Computed values

tellurium(VI) oxide in Pna2_1
functional: r2SCAN
formation energy per atom: -0.87 eV/atom
measured: TeO3 (R-3c): formation enthalpy = -348 kJ/mol, or -0.902 eV/atom (298 K)

Cu2SnTaTe5 in P-1
functional: r2SCAN+rVV10
mean atomic volume: 28.6 Å^3/atom

Ti2Ru3Ga in P4/mmm
functional: HSE06
remark: without LO-TO splitting
highest Γ-point phonon frequency: 368 cm⁻¹

LiCoF4 in P2_1/c, temperature: 300 K
functional: r2SCAN+U
κL,a: 2.7 W m⁻¹ K⁻¹
b-direction phonon thermal conductivity kph: 3.5 W m⁻¹ K⁻¹
lattice thermal conductivity along [001]: 4.6 W m⁻¹ K⁻¹

copper cadmium tin sulphide in Pmn2_1, point defect H_i
functional: r2SCAN with HSE06 band edges
remark: further charges may be stable
(1+/1-) thermodynamic transition level above the valence band edge: 1.02 eV
(1+/1-) thermodynamic transition level below the conduction band edge: 0.11 eV

Mn3VTe8 in R-3m
functional: r2SCAN+rVV10
exfoliation energy normalised by in-plane area: 23.4 meV/Å²
exfoliation energy: 98 meV atom⁻¹
exfoliation energy from a more stable stacking: 25.1 meV/Å²
monolayer density of states at the Fermi level: 0.41 per eV per atom
monolayer work function: 5.01 eV

CdInPS in R3m
functional: r2SCAN+rVV10
specific heat capacity at 300 K: 0.315 J/(g K)

Cr(SeO3)F in P-1
functional: r2SCAN+U shifted to the HSE06 gap
zero-frequency electronic refractive index: 1.94
optical dielectric constant: 3.78
index of refraction n for 589 nm light: 1.99
zero-frequency electronic birefringence Δn(0): 0.235
Δn at 589 nm: 0.258
Abbe coefficient: 30

CaLa2CoSn in P4/mmm
functional: r2SCAN
net magnetization: 0.00 μB/atom

GdCu2 in Imma
functional: r2SCAN
remark: metallic, and in good metals electrons carry most of the heat
B/G ratio: 4.08
P-wave velocity VP: 3.56 km s⁻¹
sound velocity vT (shear mode): 1.53 km s⁻¹
mean sound velocity vm: 1.73 km s⁻¹
T_Debye: 197 K
minimum lattice contribution to the thermal conductivity: 0.54 W m⁻¹ K⁻¹
measured: Debye temperature = 198 K (polycrystal, calorimetric)

SrNiGe2 in R-3m
functional: r2SCAN
ratio of absorption cross-section to particle volume for a small sphere suspended in water at wavelengths of 400 to 700 nm: 18 μm²/μm³
ratio of absorption cross-section to particle volume for a small sphere suspended in water at wavelengths of 700 to 1350 nm: 8.8 μm²/μm³

RbRu(HF2)F4 in P1
functional: r2SCAN
formation energy per atom: -2.20 eV/atom